Simulation summary

- orthorhombic WAlO4 [Cmmm, No. 65]: DFT-r2SCAN maximum distance from W to its first-shell neighbors 2.006 Å